Calculations on amorphous Sb23Si9Ge7Se34.2S26.8 with DFT-HSE06 (remark: a learned potential made the glass) yield a theoretical bandgap without tail states of 2.425 eV.